Computed values

| Compound | Space group | System | Method | Isotropically averaged linear thermal expansion coefficient (TEC) at 300 K [10⁻⁶/K] | Overall Grueneisen parameter (T = 300 K) | C_p at 300 K [J/(mol K)] | S at 298.15 K [J/(mol K)] | observed |
|---|---|---|---|---|---|---|---|---|
| In4AsN3 | P-43m, #215 | - | GGA-PBEsol | 5.089 | 0.818 | 170.96 | 222.72 | - |
| rock-salt tin telluride (SnTe) | - | 3 GPa | GGA-PBEsol | 12.43 | 1.650 | 49.94 | 94.94 | SnTe (Fm-3m) at ambient pressure: standard entropy = 100 J/(mol K) (298.15 K); SnTe (NaCl type, Fm-3m) at ambient pressure: heat capacity = 12 cal/(mol K) (300 K); SnTe (cubic, Fm-3m) at ambient pressure: linear thermal expansion coefficient = 21 10⁻⁶/K (270 K) |